r2SCAN meta-GGA gives monoclinic As2CuO6 (C2/m, no. 12) a net moment of 0.0 μB/atom. r2SCAN meta-GGA predicts that tetragonal La4SbSn2 (I-42d, no. 122) has an elastic constant (C11) of 98.5 GPa, an elastic constant (C12) of 29.4 GPa, an elastic constant (C13) of 27.7 GPa, an elastic constant (C33) of 96.1 GPa, an elastic constant (C44) of 22.8 GPa and an elastic constant (C66) of 23.6 GPa.